First-principles data

CsNpPuCl6 (space group P-31c); r²SCAN+U; net magnetic moment μ 1.11 μ_B/atom
Li2MnF5 (lithium manganese fluoride) (space group C2/c, No. 15); r²SCAN+U; net magnetic moment μ 0.00 μ_B/atom
Ta2W (space group I4/mmm); DFT-r2SCAN; net magnetic moment μ 0.00 μ_B/atom
MgTi5Mn4 intermetallic (space group P4/mmm, No. 123); DFT-r2SCAN; net magnetic moment μ 0.18 μ_B/atom
BaCu4VO(PO4)4 (space group P4212, No. 90); r²SCAN+U; net magnetic moment μ 0.00 μ_B/atom
Mn23B2C4 (space group Imm2, No. 44); DFT-r2SCAN; net magnetic moment μ 0.02 μ_B/atom
K2Ir3O9 (space group I23); DFT-r2SCAN; net magnetic moment μ 0.00 μ_B/atom
LiWP2O7 (space group P21, No. 4); r²SCAN+U; net magnetic moment μ 0.27 μ_B/atom
Pd8Ge (palladium germanide) (space group I4/mmm, No. 139); DFT-r2SCAN; net magnetic moment μ 0.00 μ_B/atom
ScMn2 intermetallic (space group Fd-3m, No. 227); vdW-DF-cx (remark: doubtful); net magnetic moment μ 0.12 μ_B/atom
Ca2TiVN4 (calcium titanium vanadium nitride) (space group P4mm, No. 99); DFT-r2SCAN; net magnetic moment μ 0.00 μ_B/atom
CuCrRuO6 (space group Cc); r²SCAN+U; net magnetic moment μ 0.00 μ_B/atom